Formula & Symmetry & System & Method & Remark & Result \\
\hline
cubic PtGeTe & P2$_{1}$3 & - & r2SCAN+rVV10 & - & ΔE$_{f}$ -0.48 eV per atom \\
TiRh3 & Pm-3m & - & PW91 & - & electronic density of states near the Fermi level (within about 0.2 eV) 0.922 states/eV per atom; Fermi-surface average of v$_{F}$ 4.035 10⁵ m/s \\
L12 PdCo$_{3}$ & - & - & PET-OMat-S (machine-learned potential) & - & Hill shear modulus 88.00 GPa; Hill-averaged Young's modulus 224.7 GPa; elastic modulus C$_{11}$ 238.7 GPa; elastic modulus C$_{12}$ 132.5 GPa; elastic modulus C$_{44}$ 123.5 GPa; Poisson's ratio (Voigt–Reuss–Hill average) 0.277 \\
rhombohedral KNi$_{2}$Cu$_{2}$Sn$_{2}$ & R-3m & - & DFT (r2SCAN) & the magnetic order is undecided & maximum atomic magnetic moment μ$_{max}$ 0.14 μ_B; magnetisation μ$_{0M}$ 0.03 T; abs(P(E$_{F}$)) 1 %; magnetic energy difference ΔE = E$_{other}$ − E$_{FM}$ (lowest-energy other order) 2 meV per magnetic atom \\
Mg2ZnTeO6 & P-1 & - & DFT (r2SCAN) & - & DOS effective mass of electrons m$_{de}$ 0.38 m_0; lightest principal electron mass 0.36 m_0; effective electron mass m$_{n}$* in the direction of largest mass 0.41 m_0; CB to CB+1 separation ΔE at the CBM k-point 1.99 eV; valence-band DOS effective mass 5.51 m_0; lowest hole effective mass in any crystal direction 1.97 m_0 \\
rhombohedral Th$_{2}$SiP & R-3m & wavelength: 633, thickness: 10 & DFT (PBEsol) & - & lowest principal plasma energy 3.87 eV; ω$_{p}$,mid/ω$_{p}$,max (principal values) 0.92; reflectance at 633 nm 41 %; −ε$_{1}$/ε$_{2}$ at 633 nm 0.00; L* 71; a* -2 \\
alpha-GeTe & - & biaxial ε$_{∥}$ = +1%, (11-20) plane & RPBE & - & strain energy E$_{s}$ 0.921 meV atom⁻¹; ⟨σ$_{∥}$⟩ (tension positive) 0.531 GPa \\
Li2Mg2In & R-3m & wavelength: 250, thickness: 10 & DFT (PBE) & - & lowest principal plasma energy 4.58 eV; reflectance at 250 nm 79 %; −ε$_{1}$/ε$_{2}$ at 250 nm 3.22; L* 90; a* -2; CIE b* -2 \\
trigonal Na$_{6}$Ba$_{2}$CdO$_{6}$ & P-31m & - & hybrid DFT (HSE06) & - & computed direct gap E$_{g}$^dir 3.13 eV \\
hexagonal VN & P-6m2 & fixed TaN cell & DFT (PBEsol) & doubtful & electronic density of states near the Fermi level (within about 0.2 eV) 0.184 states/eV per atom \\
tetragonal AuGaBi & P4/nmm & - & DFT (PBE) & - & mass density 10.57 g/cc; energy relative to the most stable decomposition products 60 meV atom⁻¹; atomisation energy per atom 2.83 eV per atom; DOS at E$_{F}$ 0.41 per eV per atom \\
LaRh3Zn2 & P6/mmm & - & DFT (r2SCAN) & - & computed energy band gap 0.00 eV \\